With r2SCAN with HSE06 band edges, we obtain for the N_O defect in Li2O2 (P-62m) (2e site (0, 0, 0.31), in equilibrium with the decomposition products of the host) a formation energy (EF = Eg/2) of 3.26 eV. With r2SCAN with HSE06 band edges, we obtain for the Co_Mg defect in CaMg2N2 (P-3m1) (Δμ at the growth limit of lowest defect ΔHf) a formation energy (EF = Eg/2) of 1.05 eV. Calculations on the N_O defect in Ba2LaTaO6 (C2/m) (Wyckoff position 8j (0.04, 0.27, 0.31), chemical potential limit giving the lowest defect formation energy) with r2SCAN with HSE06 band edges (remark: further charges may be stable) yield a formation energy (EF = Eg/2) of 1.64 eV. With r2SCAN with HSE06 band edges, we obtain for Cl on O's site in Y6TeO12 (R-3) (site 18f at 0.04 0.18 0.89, in the growth that favours it most) a formation energy (EF = Eg/2) of 2.29 eV.